When Ba vacancy in Ba3Ti2O7 (Fmm2) (site 8c at 0 0.18 0.0) is calculated with r2SCAN with HSE06 band edges (remark: further charges may be stable), the zero phonon line (electron capture at charge -1) is 3.13 eV, the relaxation energy (electron capture at charge -1) is 1.15 eV, the mean phonon energy (electron capture at charge -1) is 54 meV, the lower bound on the Huang Rhys factor (electron capture at charge -1) is 21.4, the classical barrier to nonradiative capture (electron capture at charge -1) is 0.85 eV and the emission peak if radiative (electron capture at charge -1) is 1.98 eV.